PtZnSn (space group Pnma)
functional: r2SCAN
unscreened free-carrier plasma energy ħω_p: 6.41 eV
smallest principal Drude plasma energy ħω_p: 6.05 eV
lowest plasmon energy: 14.53 eV
negative of the ratio of the real to the imaginary part of the permittivity at 633 nm: 1.7
percentage of solar radiation absorbed by an opaque slab: 26 %
luminous transmittance T<sub>lum</sub> for a 10 nm thin film: 44 %

amorphous TeO<sub>2</sub>, Ni<sub>Te</sub> defect, mean over sites
functional: HSE06
remark: this method missed its lab check; a learned potential made the glass; only 2 of 6 sites gave a value
vertical defect level above E<sub>v</sub>, charge state 0 to +1: -0.16 eV
0 → +1 charge transition level below the conduction band bottom, atoms fixed in the relaxed structure of charge state 0: 4.11 eV

LaAg<sub>3</sub>Zn<sub>2</sub> (space group P6/mmm), Ag<sub>Zn</sub><sup>0</sup> defect, 36-atom cell, from the pure elements
functional: HSE06
remark: doubtful: it includes the strain energy of another functional's geometry
formation enthalpy: 0.43 eV

CaH2 (space group P-3m1)
functional: HSE06+D3
formation energy per atom: -0.46 eV/atom
lab value: CaH2 (Pnma): formation enthalpy -189 kJ/mol (298.15 K)

SrGeS<sub>3</sub> (space group C2/m), (001) surface plane, top layer SrS<sub>3</sub>, then 2 Ge, from the bulk band edges
functional: r2SCAN+rVV10
E<sub>vac</sub> − E<sub>CBM</sub>: 2.99 eV

AgZn<sub>7</sub>Ga<sub>4</sub> (space group P-3m1)
functional: r2SCAN
bulk modulus K: 79 GPa

CaV<sub>0.875</sub>Ti<sub>0.125</sub>O<sub>3</sub> (space group Pnma), random-alloy phase
functional: r2SCAN+U
mean abs. μ<sub>spin</sub> in V spheres: 0.75 μ_B

C<sub>2</sub>H<sub>8</sub>N<sub>2</sub> (space group P2<sub>1</sub>/c)
functional: r2SCAN+rVV10
valence-band separation E<sub>v1</sub> − E<sub>v2</sub>: 0.34 eV

Pr<sub>2</sub>InH<sub>2</sub> (space group I4/mmm), (102) surface plane
functional: r2SCAN
surface energy σ: 1.04 J m⁻²

AgRh<sub>2</sub>F<sub>12</sub> (space group P-1)
functional: PBEsol+U
high-frequency relative permittivity: 4.44
ionic dielectric constant: 1.51
optical refractive index: 2.11
birefringence δ: 0.700
normal-incidence reflectivity from ε<sub>∞</sub>: 0.127
electronic polarizability volume: 29.3 Å³ per formula unit

HfTi<sub>3</sub> (space group P6/mmm)
functional: r2SCAN
highest magnetic moment on any atom: 0.73 μ_B
net magnetization: 0.00 T
abs(P(E<sub>F</sub>)): 0.00 %
ferromagnetic stabilization energy relative to the lowest competing magnetic order: -13.5 meV per magnetic atom

GaAlP<sub>2</sub> (space group P-4m2), C<sub>P</sub> defect, in the growth that favours it most
functional: r2SCAN with HSE06 band edges
defect formation energy with E<sub>F</sub> halfway between the VBM and CBM: 1.27 eV